We ran r2SCAN shifted to the HSE06 gap+SOC on Na3BiCl6 (R-3) and found that its refractive index at long wavelengths is 1.82, its electronic permittivity is 3.31, its refractive index at 589 nm is 1.89, its birefringence at long wavelengths is 0.048, its birefringence at 589 nm is 0.055 and its Abbe number is 16.

When BiBr3 (C2/m) is calculated with r2SCAN+rVV10 shifted to the HSE06 gap, the refractive index at long wavelengths is 2.28, the electronic permittivity is 5.18, the refractive index at 589 nm is 2.42, the birefringence at long wavelengths is 0.046, the birefringence at 589 nm is 0.058 and the Abbe number is 12.

We ran r2SCAN+rVV10 shifted to the HSE06 gap on Cs3Ce2AcS6 (C2/m) and found that its refractive index at long wavelengths is 1.98, its electronic permittivity is 3.93, its refractive index at 589 nm is 2.03, its birefringence at long wavelengths is 0.061, its birefringence at 589 nm is 0.070 and its Abbe number is 26.

When CuCrZrS4 (Cm) is calculated with r2SCAN shifted to the HSE06 gap, the refractive index at long wavelengths is 3.04, the electronic permittivity is 9.23, the refractive index at 589 nm is 3.68, the birefringence at long wavelengths is 0.221, the birefringence at 589 nm is 0.231 and the onset of direct absorption at 1 per μm is 1.69 eV.

We ran r2SCAN shifted to the HSE06 gap on LiRhF6 (R-3) and found that its refractive index at long wavelengths is 1.94, its electronic permittivity is 3.76, its refractive index at 589 nm is 2.94, its birefringence at long wavelengths is 0.120, its birefringence at 589 nm is 1.274 and its onset of direct absorption at 1 per μm is 2.02 eV.

When RaCu2S2 (I4/mmm) is calculated with r2SCAN shifted to the HSE06 gap, the refractive index at long wavelengths is 2.68, the electronic permittivity is 7.20, the refractive index at 589 nm is 2.87, the birefringence at long wavelengths is 0.049, the birefringence at 589 nm is 0.134 and the onset of direct absorption at 1 per μm is 1.67 eV.

When FeHCl4 (P21/m) is calculated with r2SCAN+U+rVV10 shifted to the HSE06 gap, the refractive index at long wavelengths is 1.77, the electronic permittivity is 3.13, the refractive index at 589 nm is 1.85, the birefringence at long wavelengths is 0.120, the birefringence at 589 nm is 0.167 and the Abbe number is 12.

When Sr4SeS3 (C2/m) is calculated with r2SCAN+rVV10 shifted to the HSE06 gap, the refractive index at long wavelengths is 2.10, the electronic permittivity is 4.42, the refractive index at 589 nm is 2.19, the birefringence at long wavelengths is 0.001, the birefringence at 589 nm is 0.001 and the Abbe number is 17.

When CsIrZnH6 (P312) is calculated with r2SCAN shifted to the HSE06 gap, the refractive index at long wavelengths is 1.98, the electronic permittivity is 3.92, the refractive index at 589 nm is 2.04, the birefringence at long wavelengths is 0.115, the birefringence at 589 nm is 0.138 and the Abbe number is 23.

We ran r2SCAN shifted to the HSE06 gap on CuCd2GaS4 (Cm) and found that its refractive index at long wavelengths is 2.51, its electronic permittivity is 6.28, its refractive index at 589 nm is 2.54, its birefringence at long wavelengths is 0.045, its birefringence at 589 nm is 0.280 and its onset of direct absorption at 1 per μm is 1.17 eV.

When LiV2F10·2H2O (P1) is calculated with r2SCAN+U+rVV10 shifted to the HSE06 gap, the refractive index at long wavelengths is 1.64, the electronic permittivity is 2.69, the refractive index at 589 nm is 1.69, the birefringence at long wavelengths is 0.077, the birefringence at 589 nm is 0.086 and the onset of direct absorption at 1 per μm is 2.06 eV.

When TlFe2AuCl8 (P-1) is calculated with r2SCAN+U+rVV10 shifted to the HSE06 gap, the refractive index at long wavelengths is 1.95, the electronic permittivity is 3.81, the refractive index at 589 nm is 2.05, the birefringence at long wavelengths is 0.123, the birefringence at 589 nm is 0.148 and the Abbe number is 10.

When C5H12MnN2O9 (P-1) is calculated with r2SCAN+U+rVV10 shifted to the HSE06 gap, the refractive index at long wavelengths is 1.62, the electronic permittivity is 2.63, the refractive index at 589 nm is 1.65, the birefringence at long wavelengths is 0.253, the birefringence at 589 nm is 0.279 and the Abbe number is 33.

We ran r2SCAN+U shifted to the HSE06 gap on 6H-B phase of Ba3NiSb2O9 and found that its refractive index at long wavelengths is 2.01, its electronic permittivity is 4.05, its refractive index at 589 nm is 2.07, its birefringence at long wavelengths is 0.035, its birefringence at 589 nm is 0.044 and its onset of direct absorption at 1 per μm is 3.07 eV.

We ran r2SCAN shifted to the HSE06 gap on BiP5O14 (Pnma) and found that its refractive index at long wavelengths is 1.66, its electronic permittivity is 2.77, its refractive index at 589 nm is 1.68, its birefringence at long wavelengths is 0.015, its birefringence at 589 nm is 0.015 and its Abbe number is 61.

We ran r2SCAN+rVV10 shifted to the HSE06 gap on Rb3Sc3ZrSe8 (R-3m) and found that its refractive index at long wavelengths is 2.48, its electronic permittivity is 6.13, its refractive index at 589 nm is 2.84, its birefringence at long wavelengths is 0.247, its birefringence at 589 nm is 0.516 and its onset of direct absorption at 1 per μm is 2.06 eV.

When DyIBr2 (C2/m) is calculated with r2SCAN+rVV10 shifted to the HSE06 gap, the refractive index at long wavelengths is 1.95, the electronic permittivity is 3.79, the refractive index at 589 nm is 2.01, the birefringence at long wavelengths is 0.066, the birefringence at 589 nm is 0.080 and the Abbe number is 22.

When RbLiPdCl6 (P312) is calculated with r2SCAN+rVV10 shifted to the HSE06 gap, the refractive index at long wavelengths is 1.96, the electronic permittivity is 3.84, the refractive index at 589 nm is 2.13, the birefringence at long wavelengths is 0.060, the birefringence at 589 nm is 0.103 and the Abbe number is 5.5.

When Li3GdSb2 (P-3m1) is calculated with r2SCAN shifted to the HSE06 gap, the refractive index at long wavelengths is 3.70, the electronic permittivity is 13.7, the refractive index at 589 nm is 3.76, the birefringence at long wavelengths is 0.055, the birefringence at 589 nm is 0.392 and the onset of direct absorption at 1 per μm is 0.96 eV.

We ran r2SCAN shifted to the HSE06 gap on BaPdO3 (P63mc) and found that its refractive index at long wavelengths is 2.30, its electronic permittivity is 5.30, its refractive index at 589 nm is 2.41, its birefringence at long wavelengths is 0.283, its birefringence at 589 nm is 0.319 and its Abbe number is 15.

When K10O3Br4 (I4/mmm) is calculated with r2SCAN+rVV10 shifted to the HSE06 gap, the refractive index at long wavelengths is 1.63, the electronic permittivity is 2.66, the refractive index at 589 nm is 1.70, the birefringence at long wavelengths is 0.010, the birefringence at 589 nm is 0.001 and the onset of direct absorption at 1 per μm is 2.31 eV.

When SrAgBiS3 (P21/m) is calculated with r2SCAN shifted to the HSE06 gap+SOC, the refractive index at long wavelengths is 2.87, the electronic permittivity is 8.25, the refractive index at 589 nm is 3.34, the birefringence at long wavelengths is 0.101, the birefringence at 589 nm is 0.193 and the onset of direct absorption at 1 per μm is 1.82 eV.

When HfMoO4 (C2/m) is calculated with r2SCAN+U shifted to the HSE06 gap, the refractive index at long wavelengths is 2.32, the electronic permittivity is 5.38, the refractive index at 589 nm is 2.38, the birefringence at long wavelengths is 0.351, the birefringence at 589 nm is 0.295 and the onset of direct absorption at 1 per μm is 1.78 eV.

We ran r2SCAN+rVV10 shifted to the HSE06 gap on MgIn6Cl8 (R-3) and found that its refractive index at long wavelengths is 2.22, its electronic permittivity is 4.95, its refractive index at 589 nm is 2.40, its birefringence at long wavelengths is 0.069, its birefringence at 589 nm is 0.136 and its Abbe number is 8.1.

When CuNbF6 (Fm-3m) is calculated with r2SCAN shifted to the HSE06 gap, the refractive index at long wavelengths is 1.84, the electronic permittivity is 3.39, the refractive index at 589 nm is 2.29, the onset of direct absorption at 1 per μm is 2.49 eV, the theoretical onset above band gap is 0.54 eV and the onset of direct absorption at 10 per μm is 2.53 eV.

When Fr3CmSb2O6 (P-3m1) is calculated with r2SCAN shifted to the HSE06 gap, the refractive index at long wavelengths is 1.94, the electronic permittivity is 3.75, the refractive index at 589 nm is 2.00, the birefringence at long wavelengths is 0.072, the birefringence at 589 nm is 0.085 and the Abbe number is 21.

When C9H7I2Mo (P-1) is calculated with r2SCAN+rVV10 shifted to the HSE06 gap, the refractive index at long wavelengths is 2.11, the electronic permittivity is 4.46, the refractive index at 589 nm is 2.24, the birefringence at long wavelengths is 0.162, the birefringence at 589 nm is 0.240 and the onset of direct absorption at 1 per μm is 2.41 eV.

When ZnNiPdO4 (Imma) is calculated with r2SCAN+U shifted to the HSE06 gap, the refractive index at long wavelengths is 2.51, the electronic permittivity is 6.31, the refractive index at 589 nm is 2.87, the birefringence at long wavelengths is 0.144, the birefringence at 589 nm is 0.195 and the onset of direct absorption at 1 per μm is 2.03 eV.

When Na2CrCl2F2 (P-1) is calculated with r2SCAN+U shifted to the HSE06 gap, the refractive index at long wavelengths is 1.57, the electronic permittivity is 2.47, the refractive index at 589 nm is 1.59, the birefringence at long wavelengths is 0.075, the birefringence at 589 nm is 0.083 and the Abbe number is 47.

When Sn3(P2O7)2 (P-1) is calculated with r2SCAN+rVV10 shifted to the HSE06 gap, the refractive index at long wavelengths is 1.69, the electronic permittivity is 2.86, the refractive index at 589 nm is 1.72, the birefringence at long wavelengths is 0.054, the birefringence at 589 nm is 0.061 and the Abbe number is 38.

We ran r2SCAN shifted to the HSE06 gap on Rb2SeO4 (Pnma) and found that its refractive index at long wavelengths is 1.60, its electronic permittivity is 2.57, its refractive index at 589 nm is 1.62, its birefringence at long wavelengths is 0.011, its birefringence at 589 nm is 0.011 and its Abbe number is 61. In the lab, it shows a refractive index of 1.5509 (orthorhombic, single crystal, at 656 nm, middle principal value).

We ran r2SCAN shifted to the HSE06 gap on Cu2SiO3 (Imm2) and found that its refractive index at long wavelengths is 2.01, its electronic permittivity is 4.04, its refractive index at 589 nm is 2.09, its birefringence at long wavelengths is 0.130, its birefringence at 589 nm is 0.151 and its onset of direct absorption at 1 per μm is 2.64 eV.